Calculated properties

Q: What does r2SCAN, without spin-orbit coupling, at 300 K give for CdGeN2 (Pna21)?
A: The electron effective mass for density of states calculations is 0.16 m0 and the density of states effective mass of holes m_dh is 4.74 m0.